Zn₂SnCs₂Te₄ [C2/m, monoclinic] was studied in HISS, where its unit cell volume equals 651.5 Å³ and its number of formula units Z equals 2.

Within TM, ZrHfCGe [P-6m2, hexagonal] is found to have a unit cell volume (8 atoms) of 127.3 Å³.

Au₄Ca₂Ba₃ [C2/m, monoclinic] was studied in r2SCAN, where its unit cell volume (18 atoms) equals 591.5 Å³.

hcp palladium [P6₃/mmc, hexagonal] was studied in PET-OMAD-S (machine-learned potential), where its unit cell volume equals 29.19 Å³, its number of atoms in the cell equals 2 and its volume per atom equals 14.60 Å³.

InHf₄C₂As [P-6m2, hexagonal] was studied in MACE-MPA-0 (machine-learned potential), where its unit cell volume equals 134.6 Å³ and its number of atoms in the cell equals 8.

Within PBE, Ni₁₃Er₄B₄ [Cmmm, orthorhombic] is found to have a unit cell volume (Z = 2) of 556.1 Å³ and a volume per atom of 13.24 Å³.

Within r2SCAN, Pt₅Si₉ [P6₃/mmc, hexagonal] is found to have a unit cell volume of 446.9 Å³ and a number of atoms in the cell of 28.

SnPd₆Hf [P4/mmm, tetragonal] was studied in r2SCAN, where its unit cell volume equals 127.3 Å³ and its number of formula units Z equals 1.

Within PET-OMat-S (machine-learned potential), lithium aluminum ditelluride (LiAlTe₂) [P3m1, trigonal] is found to have a unit cell volume (Z = 1) of 108.0 Å³.

CuNiCaSi₂ [I-4m2, tetragonal] was studied in PBEsol, where its unit cell volume equals 152.9 Å³ and its number of atoms in the cell equals 10.

Within PET-OMat-S (machine-learned potential), scheelite-type PbWO4 [I41/a] is found to have a unit cell volume of 378.2 Å³ and a number of formula units Z of 4.

Within PET-OMat-S (machine-learned potential), Cu₃Au [Pmmm, orthorhombic] is found to have a unit cell volume of 53.67 Å³ and a number of atoms in the cell of 4.